DFT-PBEsol predicts that zinc-blende gallium(III) antimonide (GaSb) has a mean linear thermal expansivity at 300 K of 6.457 ×10⁻⁶ K⁻¹, a mode-averaged Grüneisen parameter at T = 300 K of 0.728, a constant-pressure heat capacity at 300 K of 47.80 J/(mol K) and an absolute entropy at 298.15 K of 77.32 J/(mol K). Experiment gives GaSb (F-43m) a linear thermal expansion coefficient of 6.9 10⁻⁶/K (zincblende, 300 K), a Grüneisen parameter of 0.75 (high-temperature value, thermal expansion), a heat capacity of 48 J/(mol K) and a standard entropy of 18 cal/(mol K) (zincblende, 298 K).
PET-OMAD-S (machine-learned potential) gives Na (elemental sodium) in C2/m, no. 12 (remark: doubtful) a mean linear thermal expansivity at 300 K of 49.57 ×10⁻⁶ K⁻¹, a mode-averaged Grüneisen parameter at T = 300 K of 1.068, a constant-pressure heat capacity at 300 K of 25.69 J/(mol K) and an absolute entropy at 298.15 K of 47.18 J/(mol K). In the lab, Na (Im-3m) shows a Grüneisen parameter of 1.25 (298 K, from thermal expansion data), a heat capacity of 28.2 J/(mol K) (300 K) and a standard entropy of 51.2 J/(mol K) (298 K). In the lab, Na (phase not stated) shows a linear thermal expansion coefficient of 71 10⁻⁶/K (mean, mostly over 0-100 C).
DFT-PBEsol gives rock-salt NaCl (at 4 GPa) a mean linear thermal expansivity at 300 K of 21.63 ×10⁻⁶ K⁻¹, a mode-averaged Grüneisen parameter at T = 300 K of 1.442, a constant-pressure heat capacity at 300 K of 48.12 J/(mol K) and an absolute entropy at 298.15 K of 63.20 J/(mol K). Measurements on NaCl (Fm-3m) at ambient pressure find a linear thermal expansion coefficient of 39.5 10⁻⁶/K (283 K), a Grüneisen parameter of 1.61 (298 K, from expansion) and a heat capacity of 50.8 J/(mol K) (293 K). Measurements on NaCl (halite, Fm-3m) at ambient pressure find a standard entropy of 72.1 J/(mol K) (298.15 K).
DFT-PBEsol gives Li<sub>4</sub>BrCl<sub>3</sub> in Pm-3m, no. 221 a mean linear thermal expansivity at 300 K of 45.95 ×10⁻⁶ K⁻¹, a mode-averaged Grüneisen parameter at T = 300 K of 2.054, a constant-pressure heat capacity at 300 K of 200.88 J/(mol K) and an absolute entropy at 298.15 K of 251.04 J/(mol K).